Compound & Space group & Case & Method & Remark & Result \\
\hline
CsCl-type RhIn & - & - & r2SCAN & - & maximum phonon frequency 208 cm⁻¹; first moment of the normalized phonon density of states 137 cm⁻¹; Debye temperature from the mean phonon frequency 263 K; width of the largest phonon bandgap 0 cm⁻¹; zero-point energy 25.5 meV atom⁻¹; constant-volume specific heat capacity at 298 K 0.220 kJ/(kg K) \\
Sr8Au3In4N5 & Immm, orthorhombic & - & r2SCAN & - & g(EF) 0.15 per eV per atom \\
GeBi4Te7 & P-3m1, trigonal & -2.4% axial strain along [11-20] at fixed cross-section & rVV10 & - & E(ε) − E(0) 4.663 meV atom⁻¹; σ_uniaxial (tensile > 0) -1.837 GPa \\
Tl2Au2ThTe4 & C2/m, monoclinic & - & r2SCAN+rVV10 & - & nearest-neighbour bond length d(Au–Te) 2.74 angstrom; nearest-neighbour bond length d(Th–Te) 3.14 angstrom; nearest-neighbour bond length d(Tl–Te) 3.35 angstrom \\
BaLa2S4 & I-42d, tetragonal & T/K = 300 & r2SCAN+rVV10 & - & median free path of the heat carriers 30 nm; median vg of heat-carrying phonons 2.3 km s⁻¹; median heat-carrier lifetime 11 ps \\
YPt4Sn12 & Im-3, cubic & - & r2SCAN & - & unscreened Drude ħω_p 3.37 eV; energy of the lowest-lying plasmon 14.47 eV; plasmonic quality factor −ε1/ε2 at 633 nm 0.05; αs (opaque sample) 35 %; daylight transmittance of a 10 nm film 17 %; average interband dielectric loss factor ε″ over the 800–2500 nm band 52 \\
Sr2Ir3CuGa4 & P-4m2, tetragonal & - & r2SCAN & - & plasma energy 3.98 eV; rms electron group velocity at EF 5.10 ×10⁵ m/s; ρ0 × λ 16.5 ×10⁻¹⁶ Ω m²; smallest principal plasma frequency 3.15 eV; highest plasma frequency ωp in any direction 4.33 eV; product of resistivity and electron mean free path along the most favourable axis 13.7 ×10⁻¹⁶ Ω m² \\
TaNb2B4 (011) surface & Immm, orthorhombic & top layer a half layer of Ta, then Nb & r2SCAN & - & E_surf 3.85 J m⁻² \\
GaAl2P3 & Imm2, orthorhombic & (001) biaxial strain, ε = +3% & HSE06 & - & calculated minimum direct band gap 2.661 eV \\
Na2Cu3Ge4O12 & P-1, triclinic & - & r2SCAN & - & energy above the convex hull 32 meV atom⁻¹; cohesive energy (E_coh) 4.56 eV atom⁻¹; volumetric mass density 4.65 g/cc \\
V2MoPt8 & C2/m, monoclinic & - & r2SCAN & - & V-site μ_spin magnitude (incl. SOC) 1.25 μB \\
lanthanum aluminate/calcium titanate interface (substrate: CaTiO3(001)) & - & - & a dielectric-dependent hybrid+SOC & this method failed a lab check: barrier for electrons & CBM of the second layer relative to the first layer -1.580 eV \\
RhIrPt2 & I-4m2, tetragonal & - & r2SCAN & - & density of states at the Fermi energy including spin-orbit interaction 1.25 per eV per atom; cohesive energy with SOC 5.47 eV atom⁻¹ \\
brownmillerite Ca2MnFeO5 (001) surface & - & top layer 2 O, then O & r2SCAN+U & - & m_loc of the uppermost Fe sites 3.57 μB; m_loc of the uppermost Mn sites 3.08 μB \\
ScRh2F9 & P321 & - & r2SCAN & - & volumetric mass density 4.68 g/cc; energy above the lowest-energy combination of other phases 42 meV atom⁻¹; cohesive energy (E_coh) 4.49 eV atom⁻¹ \\
AlTaO4 & Pbcn & Al vacancy & HSE06 & - & charge-state transition level (+3/+1) referenced to the VBM 0.84 eV; charge-state transition level (+3/+1) under the CBM 4.12 eV; charge-state transition level (+1/0) referenced to the VBM 0.89 eV; charge-state transition level (+1/0) under the CBM 4.06 eV \\
ThReB4 (010) surface & Cmmm, orthorhombic & top layer Th, then 2 B & r2SCAN & - & average surface stress (fxx + fyy)/2 (positive in tension) 5.3 N/m \\
Sr6YMn(BO3)6 & P-1 & neutral Sr vacancy, site 2i at 0.27 0.65 0.16, Sr-rich & r2SCAN+U & - & total magnetic moment change ΔM -2 μB \\
Er2SiAt2 & P-3m1 & - & r2SCAN+rVV10 shifted to the HSE06 gap & 4f levels left out & calculated E_onset − Eg 0.56 eV; direct absorption edge (α = 10 μm⁻¹) 0.96 eV; direct absorption coefficient at 589 nm 31 per μm; η_max of an ideal 0.5 μm thick solar cell (direct transitions only) 5.7 % \\
gamma-lithium nitridoborate & - & - & HSE06 & - & calculated direct band gap 4.51 eV; calculated band gap with SOC 4.51 eV \\
orthorhombic yttrium fluoride (101)/tetragonal tellurium dioxide (110) junction & - & - & r2SCAN+rVV10 with HSE06 band edges & - & VBM of the film relative to the substrate -3.83 eV; CBM of the film relative to the substrate 2.35 eV \\
half-Heusler NbIrGe & F-43m, cubic & - & HSE06+SOC & - & intrinsic carrier concentration at 900 K 5.9e+16 cm⁻³ \\
Ce2P3N7 & C2/c & - & r2SCAN & - & energy above the convex hull 0.0 meV atom⁻¹; cohesive energy (E_coh) 5.53 eV atom⁻¹; volumetric mass density 5.35 g/cc \\
Ba2ScMoO6 & P42/mnm & - & r2SCAN+U & - & Vzz(Ba) 1.90 ×10²¹ V/m²; η of the EFG at Ba 0.00; unsigned quadrupole coupling constant (QCC) of Ba 10.8 MHz; highest Ba NQR frequency 5.42 MHz; Vzz(Sc) 3.17 ×10²¹ V/m²; η of the EFG at Sc 0.37 \\
BeSnAsP & I212121, orthorhombic & beryllium vacancy & DD-RSH-CAM & - & charge-state transition level (+2/+1) referenced to the VBM 0.33 eV; charge-state transition level (+2/+1) under the CBM 1.07 eV; charge-state transition level (-1/-2) referenced to the VBM 0.63 eV; charge-state transition level (-1/-2) under the CBM 0.77 eV \\
CuZnHgBSe4 & I-4, tetragonal & - & PET-OMAD-S (machine-learned potential) & - & V/N 20.5 Å³/atom \\
NaCuPO4 & P212121, orthorhombic & - & r2SCAN & - & hole effective mass along [100] 6.1 mₑ; hole effective mass along b 9.7 mₑ; effective hole mass along the crystallographic c axis 9.8 mₑ \\
TiMo2Si6 & C222 & - & PBEsol & - & calculated E_gap 0.00 eV \\
Y4CP & C2/c & - & r2SCAN+rVV10 & - & C46 2.5 GPa \\
TiMn2B & Cmcm, orthorhombic & - & r2SCAN & - & net spin moment 0.38 μ_B/atom \\
Ca2YbSbO6 & Pc, monoclinic & - & r2SCAN shifted to the HSE06 gap & - & direct absorption edge (α = 1 μm⁻¹) 4.64 eV; calculated E_onset − Eg 0.05 eV; direct absorption edge (α = 10 μm⁻¹) 8.70 eV; direct absorption coefficient at 589 nm 0.00 per μm; η_max of an ideal 0.5 μm thick solar cell (direct transitions only) 0.0 % \\
KHo2CuSe4 & Cmcm & - & r2SCAN+rVV10 & - & unsigned quadrupole coupling constant (QCC) of Cu 14.0 MHz; highest Cu NQR frequency 7.83 MHz \\